First-principles data

Formula; Space group; Theory; Electron-phonon coupling strength from r²SCAN with any correction for spin-orbit interaction
Ho2Rh6B; #225; linear response in r2SCAN; 0.27